Computed values

crystal	space group	system	method	remark	E_bind (single He interstitial) [eV]	lattice volume expansion due to a single helium interstitial [Å^3]
IrAsTe	P2₁3, no. 198	Heᵢ center	DFT-r2SCAN	in a cell of 12 atoms	-2.26	5.5